Simulation summary

PET-MAD scaled to r2SCAN, in a cluster expansion on structures that the potential relaxed and DFT didn't run on Al3Ga2Pt3Si (#44), pair: Al Ga finished: order–disorder temperature TOD from a cluster expansion fitted to ML-potential energies and scaled to DFT = 237 K, complete disordering temperature (MLIP-based cluster expansion, scaled to DFT) = 2420 K, antisite concentration at 1000 K from a DFT-scaled cluster expansion of a machine-learned potential = 47.2 %, DFT-scaled ordering energy (ML potential cluster expansion) = 9 meV atom⁻¹